DFT results

Task: estimate the HSE06 + SOC result for YNb3S6 (P63/mcm).
Answer: undoped conductivity σ divided by scattering time τ at 600 K 0.0014 ×10¹⁸ per Ω m s and undoped conductivity σ divided by scattering time τ at 900 K 0.039 ×10¹⁸ per Ω m s

Task: estimate the r²SCAN + SOC result for NaTa3N5 (No. 63) (remark: The undoped crystal's own electrons and holes change the coefficient by 10 μV/K or more up to 10²¹ per cm³ at 300 K, up to 10²¹ at 600 K and up to 10²¹ at 900 K, and the second set's often at heavier doping and lower temperature too. Those values hang on the overlap, and on giving electrons and holes the same relaxation time. r2SCAN can close a real gap. HSE06 gives these bands no gap).
Answer: conductivity-to-relaxation-time ratio (undoped, c direction, 300 K) 110 ×10¹⁸ per Ω m s, conductivity-to-relaxation-time ratio (undoped, c direction, 600 K) 110 ×10¹⁸ per Ω m s and conductivity-to-relaxation-time ratio (undoped, c direction, 900 K) 100 ×10¹⁸ per Ω m s

Task: estimate the HSE06 + SOC result for AuSbTe (No. 15).
Answer: undoped electrical conductivity over relaxation time along the third principal axis at 300 K 0.0024 ×10¹⁸ per Ω m s, undoped electrical conductivity over relaxation time along the third principal axis at 600 K 0.31 ×10¹⁸ per Ω m s and undoped electrical conductivity over relaxation time along the third principal axis at 900 K 1.9 ×10¹⁸ per Ω m s

Task: estimate the HSE06 + SOC result for ordered Mg0.5Hg0.5Se (No. 156).
Answer: intrinsic σ/τ along the a axis at 600 K 0.00017 ×10¹⁸ per Ω m s, intrinsic σ/τ along the a axis at 900 K 0.0092 ×10¹⁸ per Ω m s, conductivity-to-relaxation-time ratio (undoped, c direction, 600 K) 0.00011 ×10¹⁸ per Ω m s and conductivity-to-relaxation-time ratio (undoped, c direction, 900 K) 0.0060 ×10¹⁸ per Ω m s